Calculated properties

crystal & space group & theory & position of the hole polaron level relative to the valence band edge [eV] & E$_{ST}$(h⁺) [eV] \\
\hline
Ba$_{2}$Sn$_{3}$O$_{8}$ & C2/m, #12 & r²SCAN & 1.85 & 0.63 \\